Simulation summary

According to DFT-PBEsol, Ag3Cd2 [Immm, No. 71] (-4.5% uniaxial strain along [001]) has a DOS within ~0.2 eV of E_F of 0.278 states/eV per atom, a strain energy per atom of 10.63 meV per atom and an applied uniaxial stress (σ > 0 for tension) of -4.626 GPa.